YBr2 (yttrium dibromide) (space group I4/mmm), (001) slab by r2SCAN+rVV10 → surface energy 0.14 J/m2
Rb2Al2AsP (space group P2/m), 1 + 1 superlattice by PET-OMat-S+D3(BJ) (machine-learned potential) → shear modulus (Hill average) 20.30 GPa, Young's modulus (Hill average) 50.27 GPa, Poisson's ratio (Hill average) 0.238, longitudinal speed of sound in a polycrystal 4.099 km/s, transverse speed of sound in a polycrystal 2.404 km/s, elastic Debye temperature 267.6 K